DFT results

formula; symmetry; case; functional; surface IP [eV]
C24H28B2CaN16O2(0 1 1) slab; P-1; top layer H (out of C2H2N), then CHN (out of C3H3N), half a layer of C2N2, C2H2 (out of C3H3N), H, H, C2H2, C2HN (out of C2H2N) and N, from the bulk band edges; r²SCAN+rVV10; 6.58